At the r2SCAN meta-GGA level, BaCoRhAs2 (I-4m2, tetragonal) shows a mean local plus induced spin moment per Co atom of 1.46 μB. At the r2SCAN meta-GGA level, Hf4ZrN4 (I4/m, tetragonal) shows a mean Hf Bader volume of 13.2 Å³, a mean Zr Bader volume of 15.8 Å³ and a mean N Bader volume of 12.1 Å³. According to HSE06 hybrid DFT, Ca2FeO2F2 (I4/mmm, tetragonal) has a minimum optical phonon frequency ω_min at the Γ point (imaginary modes negative) of 119.5 1/cm. At the r2SCAN meta-GGA level, CsCl-type ZrPd (100) (half a plane of Pd termination above Zr) shows a work function Φ of 4.34 eV. According to r2SCAN+rVV10, Mg2CdTeSe2 (Cmc21, orthorhombic) has a distance to the convex hull of 57 meV per atom, a cohesion energy of 3.24 eV per atom, a crystal density of 4.28 g/cm3 and a formation enthalpy with spin-orbit coupling of -1.093 eV per atom. At the r2SCAN+rVV10 with HSE06 band edges level, AlP(100) on GaP(100), lattice match 2 shows a valence-band edge of AlP above that of GaP of -0.67 eV. In the lab, the interface of AlP with GaP (zincblende) shows a valence band offset of 0.55 eV (GaP's edge is the higher). At the r2SCAN+rVV10 and r2SCAN level, AgTeS (P1) shows a wavenumber of the most intense infrared band of 209 1/cm, an IR intensity of the most intense mode of 304 km/mol, a sum of IR intensities of 1390 km/mol and a highest polar longitudinal optical phonon frequency of 276 1/cm. According to r2SCAN meta-GGA, pseudolyonsite (Cu3V2O8) has a modulus of rigidity of 44.2 GPa, a Young's modulus of 112 GPa, a ν of 0.27, a crystal density of 4.68 g/cm3, a bulk modulus of 57.5 GPa and an elastic anisotropy index Aᵁ of 2.2. As measured, Cu3V2O8 (mcbirneyite, P-1) has a density of 4.5 g/cm³ (calculated from X-ray cell). As measured, Cu3V2O8 (phase not stated) has a bulk modulus of 52 GPa. At the r2SCAN with HSE06 band edges level, a Ge interstitial (Ge_i) in orthorhombic ZnGeN2 (remark: further charges may be stable) shows a (0/−1) thermodynamic transition level above the valence band edge of 3.14 eV and a (0/−1) thermodynamic transition level below the conduction band edge of 0.11 eV. At the HSE06+SOC level, holes in the valence band of Sc3TlC (Pm-3m, cubic) shows a S (300 K, doping 1e+18 cm⁻³) of -42 μV K⁻¹, a S (300 K, doping 1e+19 cm⁻³) of -35 μV K⁻¹, a S (300 K, doping 1e+20 cm⁻³) of 54 μV K⁻¹ and a S (300 K, doping 1e+21 cm⁻³) of 40 μV K⁻¹. According to r2SCAN+rVV10, an YMg(100)/ScF3(100) stack (remark: this method failed a lab check: work of separation) has a separation work of 0.90 J m⁻². According to r2SCAN with HSE06 band edges, a Ta interstitial (Ta_i) in AgTaO3 (R-3c, rhombohedral) has a ZPL position for hole capture by a center of charge +4 of 2.87 eV, a dFC (hole capture, initial charge state +4) of 0.66 eV, an average phonon energy for hole capture in charge state +4 of 50 meV, a lower bound on the electron–phonon coupling strength (Huang–Rhys S) for hole capture at defect charge +4 of 13.2, a crossing-point barrier for nonradiative multiphonon hole capture by the center in charge state +4 of 1.83 eV and a PL peak position for radiative hole capture by the +4 charge state of 2.20 eV.